DFT results

triclinic BiCu₂VO₆ [P-1] | r2SCAN meta-GGA | ΔHf: -1.54 eV per atom
orthorhombic YGe(111)/rhombohedral Ba₃Nb₂O₈(01-15) | r²SCAN+rVV10 with HSE06 band edges (remark: this method failed a lab check: a barrier's change between two metals on one substrate) | barrier height ΦBn: 1.73 eV | barrier height ΦBp: 4.46 eV
tetragonal Y₄GeS₃ [I4/mmm] | r2SCAN meta-GGA (remark: metallic, and in good metals electrons carry most of the heat) | K/μ: 1.50 | longitudinal sound velocity: 5.86 km/s | transverse elastic wave velocity vt: 3.48 km/s | average sound velocity: 3.85 km/s | Debye temperature θD: 407 K | lower limit of lattice thermal conductivity: 0.90 W m⁻¹ K⁻¹
hexagonal Li₂B₁₀H₁₀ [P6₄22] | r2SCAN meta-GGA | highest polar longitudinal optical phonon frequency: 2595 cm^-1
P6/mmm MgB2(10-11) on R3c BiFeO3(11-20) | r²SCAN+rVV10 | shortest interatomic distance across the interface: 1.41 Å | potential step due to the interface dipole: -0.606 eV
rhombohedral CrVSe₃ [R-3] | r²SCAN+SOC | spin contribution to the magnetization: 0.58 T
rock-salt TaC | LAK | calculated E_gap: 0.00 eV
tetragonal TaCo₈ [I4/mmm], spins ferromagnetic | HSE06 hybrid DFT (remark: doubtful: it includes the strain energy of another functional's geometry) | ΔHf: -0.03 eV per atom
orthorhombic Y₂GeO₅ [Pnma], CB electrons | r²SCAN+SOC | Seebeck coefficient at 600 K and a carrier concentration of 1e+18 cm⁻³: -491 μV K⁻¹ | Seebeck coefficient at 600 K and a carrier concentration of 1e+19 cm⁻³: -296 μV K⁻¹ | Seebeck coefficient at 600 K and a carrier concentration of 1e+20 cm⁻³: -124 μV K⁻¹
cubic Ni₂AuGa [Fm-3m] | HSE06 hybrid DFT | cell volume per atom: 13.0 Å^3/atom
tetragonal Ti₂NbSi₂ [P4/mbm], -3% uniaxial strain along [110] | PET-OMat-S (machine-learned potential) | minimum optical phonon frequency ω_min at the Γ point (imaginary modes negative): 128.8 cm^-1
tetragonal CaPd₂In₇(100) surface [I4/mmm], 4.6 Å film | HSE06 hybrid DFT | density of electronic states g(E) within roughly 0.2 eV on either side of the Fermi level: 0.578 states/eV per atom